tetragonal Cs₂CuHCl₆ in P4₂/mnm, #136 / HSE / calculated Eg 1.92 eV
rhombohedral CeMoO₃ in R3c, #161 / r2SCAN+U / calculated Eg 1.94 eV
rock-salt ZrN in Fm-3m / GGA-PBEsol / electron MFP at 300 K 6.094 nm
orthorhombic Rb₂PtAs₂ in Cmcm, #63 / r2SCAN+rVV10 / calculated density 5.94 g cm⁻³ / energy above the lowest-energy combination of other phases 192 meV/atom / cohesive energy 3.19 eV per atom / Fermi-level density of states 0.77 per eV per atom
rhombohedral Mg₂AlTaO₆ in R3, #146 / r²SCAN / calculated density 5.74 g cm⁻³ / energy above the lowest-energy combination of other phases 34 meV/atom / cohesive energy 6.33 eV per atom
HfTi2Mo2 in I4/mmm / GGA-PBE / cell volume per atom 17.3 Å³/atom
rhombohedral InGaSSe in R3m, #160, free-standing 2D crystal, 2 ML / PBE+D3(BJ) / cleavage energy 0.32 J/m^2
rhombohedral FeZrF₆ in R3̄, #148 / r²SCAN / calculated density 3.51 g cm⁻³ / energy above the lowest-energy combination of other phases 24 meV/atom / cohesive energy 5.35 eV per atom
rhombohedral K₄MgSb₂ in R3̄m, #166 / HSE / net spin moment 0.00 μ_B/atom
orthorhombic K₄MgMoN₄ in Pban, #50 / GGA-PBEsol / cell volume per atom 18.3 Å³/atom
rhombohedral PbSnI₆ in R3, #146, free-standing 2D crystal, 2 ML / PBE+D3 / cleavage energy 0.20 J/m^2
trigonal Ni₂BeSi₂ in P3̄m1, #164 / r²SCAN / ΔHf -0.47 eV per atom